First-principles data

formula & space group & system & functional & remark & result & observed \\
\hline
CsBaCrCl$_6$ & #149 & - & r2SCAN+U+rVV10 & - & effective density of states at the valence band edge at 300 K 7.2e+20 cm^-3; energy separation to the next valence band of the same spin 0.00 eV; energy distance to the opposite-spin VBM 0.15 eV & - \\
ordered Mg$_2$Sn$_{0.5}$Ge$_{0.5}$ & #166 & at 300 K & r2SCAN & - & frequency ω at which the normalized cumulative κ$_L$ reaches 50% 68 1/cm; frequency ω at which the normalized cumulative κ$_L$ reaches 90% 201 1/cm & - \\
RuNiCo$_4$ & #12 & on the lattice of RuIrCo4 & PBEsol+DMFT & - & largest persistent d-electron local moment in the paramagnet 1.406 μB; largest instantaneous d-electron local moment 1.844 μB; mass enhancement m*/m 3.157 & - \\
B$_4$C & #36 & - & r2SCAN & - & compression modulus 245 GPa & B4C (R-3m): bulk modulus = 235 GPa (ambient, ultrasonic) \\
HgSnSe$_2$ & #123 & - & SCAN & - & DOS near E$_F$ (about ±0.2 eV) 0.231 states/eV per atom; average v$_F$ 8.511 10⁵ m/s & - \\
GaAs$_{1-x}$P$_x$ (x = 0.9375)/In$_x$Al$_{1-x}$P (x = 0.4375) heterostructure, coherently strained to (001)-oriented GaAs$_{0.0625}$P$_{0.9375}$ & - & - & HSE06+SOC & - & CBO (In$_{0.4375}$Al$_{0.5625}$P relative to GaAs$_{0.0625}$P$_{0.9375}$) -0.411 eV; VBO (GaAs$_{0.0625}$P$_{0.9375}$ relative to In$_{0.4375}$Al$_{0.5625}$P) 0.205 eV; calculated E$_g$(GaAs$_{0.0625}$P$_{0.9375}$) 2.181 eV; calculated E$_g$(In$_{0.4375}$Al$_{0.5625}$P) 1.975 eV & - \\
Sr$_4$YTi$_5$O$_{15}$ & #12 & - & r2SCAN+U & - & heat of formation -3.45 eV/atom & - \\
Ba$_{12}$IrAu$_6$ & #148 & - & r2SCAN & - & plasma energy 1.45 eV; RMS Fermi velocity 2.38 ×10⁵ m/s; lowest plasma frequency ω$_p$ 1.32 eV; maximum plasma frequency 1.68 eV & - \\
Sc$_5$Ir$_2$ & #15 & - & r2SCAN & - & Fermi-level density of states 0.87 per eV per atom & - \\
PtPd$_5$Cu$_6$ & #12 & gold at the copper position (next to 6 Pd and 2 Pt), 1 in 18 & HISS & - & DOS near E$_F$ (about ±0.4 eV) 0.347 states/eV per atom & - \\
MgAg$_4$Ga$_2$ & #70 & - & r2SCAN & - & number of electrons in occupied 4d states per Ag atom 9.8; silver 4d band centre (filled states only, Fermi level at zero) -5.28 eV; number of electrons in occupied 4s states per Ga atom 1.4; gallium 4s band centre (filled states only, Fermi level at zero) -6.65 eV; number of electrons in occupied 4p states per Ga atom 2.8; gallium 4p band centre (filled states only, Fermi level at zero) -3.35 eV & - \\
CoFeGe₄ & No. 140 & - & r2SCAN & - & reflectivity (450 nm) 55 %; reflectivity (550 nm) 58 %; reflectivity (633 nm) 61 %; reflectivity (650 nm) 61 % & - \\
Mo$_2$SbAs$_3$O$_{12}$ & #6 & - & r2SCAN & - & volume 14.0 Å^3/atom & - \\
Mg$_3$RuNi$_2$In$_3$ & #189 & - & MACE-MPA-0 (machine-learned potential) & - & heat of formation -0.06 eV/atom & - \\
LaZnGaAl$_2$ & #44 & - & LDA & doubtful: it includes the strain energy of another functional's geometry & heat of formation -0.45 eV/atom & - \\
TlLa$_2$NiO$_6$ & #14 & - & r2SCAN+U & - & mean atomic spin moment of nickel including its induced spin density 1 μB & - \\
TlMgUBr$_6$ & #163 & - & r2SCAN+U shifted to the HSE06 gap & - & n$_∞$ 1.87; ion-clamped dielectric constant 3.50; refractive index at 589 nm 1.94; Δn (long-wavelength limit) 0.020; birefringence (λ = 589 nm) 0.024; Abbe number V$_d$ 15 & - \\
ZnNi$_2$TeO$_6$ & #58 & - & r2SCAN+U & - & elastic tensor component C$_{44}$ 66.2 GPa; elastic tensor component C$_{55}$ 79.1 GPa; elastic tensor component C$_{66}$ 79.0 GPa & - \\
IrZn$_2$Ga & #194 & - & r2SCAN & - & plasma energy 5.77 eV; RMS Fermi velocity 6.39 ×10⁵ m/s; resistivity–mean free path product (ρλ) 10.7 ×10⁻¹⁶ Ω m²; lowest plasma frequency ω$_p$ 4.78 eV; maximum plasma frequency 6.20 eV; ρλ product along the best axis 9.75 ×10⁻¹⁶ Ω m² & - \\
amorphous Si74N26 at 2.586 g/cm³ & - & - & r2SCAN+rVV10 & a learned potential made the glass & amorphous limit of thermal conductivity (Cahill–Pohl) at 300 K 1.2 W/mK; Cahill-Pohl minimum thermal conductivity at high temperature 1.6 W/mK; longitudinal acoustic (LA) sound velocity v$_{LA}$ 8.46 km/s; transverse sound velocity 4.85 km/s & - \\
La$_6$FeAl$_2$ & #189 & - & r2SCAN & - & average atomic basin volume of lanthanum from Bader analysis 28.8 Å^3; average atomic basin volume of iron from Bader analysis 29.4 Å^3; average atomic basin volume of aluminum from Bader analysis 36.3 Å^3 & - \\
KCuPuS$_3$ & #63 & - & r2SCAN shifted to the HSE06 gap & - & n$_∞$ 2.65; ion-clamped dielectric constant 7.00; refractive index at 589 nm 3.30; Δn (long-wavelength limit) 0.702; birefringence (λ = 589 nm) 1.369; optical absorption edge at 1 μm⁻¹ (direct transitions only) 1.67 eV & - \\
Ca3V2O8 & C2/m & (001) surface, ending in Ca over 3 O & r2SCAN & - & isotropic part of the surface stress tensor (positive for tension) -0.5 N/m & - \\
TeO$_2$ & #62 & - & r2SCAN+rVV10 & elastically unstable & density 6.24 g/cm^3 & TeO2 (tetragonal, P41212): density = 5.99 g/cm³ (298 K, X-ray density) \\